First-principles data

Ag1 Ba1 Bi1 S3 (P21/m, monoclinic), at 300 kelvin
functional: r2SCAN+rVV10
a-axis κ_ph within one 100 nm crystallite: 0.60 W m⁻¹ K⁻¹
lattice thermal conductivity κ_L of an individual 100 nm crystallite along the b axis: 1.1 W m⁻¹ K⁻¹
κ_L along c in a single 100 nm grain: 0.66 W m⁻¹ K⁻¹

As1 Cd1 P1 Sn1 (I212121, orthorhombic), at 300 kelvin
functional: r2SCAN+rVV10
a-axis κ_ph within one 100 nm crystallite: 3.5 W m⁻¹ K⁻¹
lattice thermal conductivity κ_L of an individual 100 nm crystallite along the b axis: 3.9 W m⁻¹ K⁻¹
κ_L along c in a single 100 nm grain: 3.4 W m⁻¹ K⁻¹

Al1 Ga1 Se5 Sr2 (Cmc21, orthorhombic), at 300 kelvin
functional: r2SCAN+rVV10
a-axis κ_ph within one 100 nm crystallite: 2.0 W m⁻¹ K⁻¹
lattice thermal conductivity κ_L of an individual 100 nm crystallite along the b axis: 0.58 W m⁻¹ K⁻¹
κ_L along c in a single 100 nm grain: 0.74 W m⁻¹ K⁻¹

Rb2 S5 Th2 (Cmce, orthorhombic), at 600 kelvin
functional: r2SCAN+rVV10
a-axis κ_ph within one 100 nm crystallite: 0.44 W m⁻¹ K⁻¹
lattice thermal conductivity κ_L of an individual 100 nm crystallite along the b axis: 0.94 W m⁻¹ K⁻¹
κ_L along c in a single 100 nm grain: 1.0 W m⁻¹ K⁻¹

La2MgO2Se2 (P-4m2), at 600 K
functional: r²SCAN
a-axis κ_ph within one 100 nm crystallite: 3.7 W m⁻¹ K⁻¹
lattice thermal conductivity κ_L of an individual 100 nm crystallite along the b axis: 3.7 W m⁻¹ K⁻¹
κ_L along c in a single 100 nm grain: 0.87 W m⁻¹ K⁻¹

Be1 Mg1 O4 Zn2 (I-42m, tetragonal), at 300 kelvin
functional: r²SCAN
a-axis κ_ph within one 100 nm crystallite: 16 W m⁻¹ K⁻¹
lattice thermal conductivity κ_L of an individual 100 nm crystallite along the b axis: 16 W m⁻¹ K⁻¹
κ_L along c in a single 100 nm grain: 12 W m⁻¹ K⁻¹

Ca2 Ni1 O6 Te1 (P21/c, monoclinic), at 300 kelvin
functional: r2SCAN+U
a-axis κ_ph within one 100 nm crystallite: 4.1 W m⁻¹ K⁻¹
lattice thermal conductivity κ_L of an individual 100 nm crystallite along the b axis: 3.9 W m⁻¹ K⁻¹
κ_L along c in a single 100 nm grain: 4.2 W m⁻¹ K⁻¹

MnCN2 (R-3m), at 600 K
functional: r²SCAN
a-axis κ_ph within one 100 nm crystallite: 3.1 W m⁻¹ K⁻¹
lattice thermal conductivity κ_L of an individual 100 nm crystallite along the b axis: 3.1 W m⁻¹ K⁻¹
κ_L along c in a single 100 nm grain: 4.8 W m⁻¹ K⁻¹

Al1 La2 O6 Sc1 (P21/c, monoclinic), at 300 kelvin
functional: r²SCAN
a-axis κ_ph within one 100 nm crystallite: 3.6 W m⁻¹ K⁻¹
lattice thermal conductivity κ_L of an individual 100 nm crystallite along the b axis: 3.5 W m⁻¹ K⁻¹
κ_L along c in a single 100 nm grain: 3.2 W m⁻¹ K⁻¹

Hf1 N1 O3 Ta1 (P21, monoclinic), at 600 kelvin
functional: r²SCAN
a-axis κ_ph within one 100 nm crystallite: 4.4 W m⁻¹ K⁻¹
lattice thermal conductivity κ_L of an individual 100 nm crystallite along the b axis: 5.3 W m⁻¹ K⁻¹
κ_L along c in a single 100 nm grain: 4.4 W m⁻¹ K⁻¹

P2 Pt1 S6 (C2, monoclinic), at 600 kelvin
functional: r2SCAN+rVV10
a-axis κ_ph within one 100 nm crystallite: 4.3 W m⁻¹ K⁻¹
lattice thermal conductivity κ_L of an individual 100 nm crystallite along the b axis: 4.3 W m⁻¹ K⁻¹
κ_L along c in a single 100 nm grain: 1.0 W m⁻¹ K⁻¹

NiAlS2 (I212121), at 600 K
functional: r²SCAN
a-axis κ_ph within one 100 nm crystallite: 1.4 W m⁻¹ K⁻¹
lattice thermal conductivity κ_L of an individual 100 nm crystallite along the b axis: 1.3 W m⁻¹ K⁻¹
κ_L along c in a single 100 nm grain: 1.3 W m⁻¹ K⁻¹